Computed values

We ran r2SCAN meta-GGA on Ba2PtZn3Sn4 (space group P-4m2) and found that its density of states at the Fermi level is 0.40 per eV per atom. We ran r2SCAN meta-GGA on Am5Ta2O12 (space group C2/m) and found that its density of states at the Fermi level is 0.38 per eV per atom. We ran r2SCAN meta-GGA on TbNi10Si2 (space group P4/nmm) and found that its density of states at the Fermi level is 0.78 per eV per atom. We ran r2SCAN meta-GGA on Sr2Pt3Ga4Al (space group P-4m2) and found that its density of states at the Fermi level is 0.46 per eV per atom. We ran r2SCAN meta-GGA on Sr2Rh4ZnGe3 (space group P-4m2) and found that its density of states at the Fermi level is 0.39 per eV per atom. We ran r2SCAN meta-GGA on Sc2AuSi3 (space group Fmmm) and found that its density of states at the Fermi level is 0.33 per eV per atom. We ran r2SCAN meta-GGA on HfRhIrGa (space group I-4m2) and found that its density of states at the Fermi level is 0.21 per eV per atom. We ran r2SCAN meta-GGA on Cs5IrO6 (space group C2/m) and found that its density of states at the Fermi level is 0.45 per eV per atom. We ran r2SCAN meta-GGA on Ca2AgIn5 (space group Cmcm) and found that its density of states at the Fermi level is 0.36 per eV per atom. We ran r2SCAN meta-GGA on Sr4Au2In5 (space group P2/m) and found that its density of states at the Fermi level is 0.48 per eV per atom. We ran r²SCAN+rVV10 on Y6BiAs4 (space group Cmcm) and found that its density of states at the Fermi level is 0.34 per eV per atom. When ScRu2RhGa4 (space group R-3m) is calculated with r2SCAN meta-GGA, the density of states at the Fermi level is 0.27 per eV per atom. We ran r2SCAN meta-GGA on Cs2ScU3O12 (space group R-3m) and found that its density of states at the Fermi level is 0.42 per eV per atom. We ran r2SCAN meta-GGA on ZrRh2In2 (space group P-3m1) and found that its density of states at the Fermi level is 0.65 per eV per atom. When Sr2AgZn2 (space group C2/m) is calculated with r2SCAN meta-GGA, the density of states at the Fermi level is 0.63 per eV per atom. When Ta3V3Rh2 (space group Pmm2) is calculated with r2SCAN meta-GGA, the density of states at the Fermi level is 0.52 per eV per atom. We ran r2SCAN meta-GGA on Hf4Cu2AsP (space group Pm) and found that its density of states at the Fermi level is 0.51 per eV per atom. When Pt6Cu2In (space group P42/mnm) is calculated with r2SCAN meta-GGA, the density of states at the Fermi level is 0.50 per eV per atom. We ran r2SCAN meta-GGA on Nb7Mo5 (space group Cmmm) and found that its density of states at the Fermi level is 0.70 per eV per atom. When Ti2RuRh9 (space group P4/mmm) is calculated with r2SCAN meta-GGA, the density of states at the Fermi level is 0.72 per eV per atom. We ran r2SCAN meta-GGA on TmAgGe (space group P-62m) and found that its density of states at the Fermi level is 0.099 per eV per atom. We ran r2SCAN meta-GGA on Y8As4PSe3 (space group R-3m) and found that its density of states at the Fermi level is 0.30 per eV per atom. We ran r2SCAN meta-GGA on Gd3Ni6Al2 (space group Im-3m) and found that its density of states at the Fermi level is 0.38 per eV per atom. When HfZrAuIn (space group P4mm) is calculated with r2SCAN meta-GGA, the density of states at the Fermi level is 0.67 per eV per atom. When Hf4Rh3Cu (space group I4/mmm) is calculated with r2SCAN meta-GGA, the density of states at the Fermi level is 0.70 per eV per atom. We ran r2SCAN meta-GGA on ZrNb3In2C2 (space group P3m1) and found that its density of states at the Fermi level is 0.33 per eV per atom. When HfZrAs (space group Pnma) is calculated with r2SCAN meta-GGA, the density of states at the Fermi level is 0.68 per eV per atom. When SrCaAs2 (space group P-62m) is calculated with r²SCAN+rVV10, the density of states at the Fermi level is 0.021 per eV per atom. We ran r²SCAN+rVV10 on La5In2Bi2 (space group Cmce) and found that its density of states at the Fermi level is 0.70 per eV per atom. When BaSr5Mg6 (space group Cmmm) is calculated with r2SCAN meta-GGA, the density of states at the Fermi level is 0.87 per eV per atom. When LaMgCoAl2 (space group P4/mmm) is calculated with r2SCAN meta-GGA, the density of states at the Fermi level is 0.18 per eV per atom. We ran r2SCAN meta-GGA on AcMgZn2In (space group I-4m2) and found that its density of states at the Fermi level is 0.48 per eV per atom.